First-principles data

crystal, symmetry, functional, theoretical E_gap [eV]
Pd6In2Sb, P-62m, r²SCAN, 0.0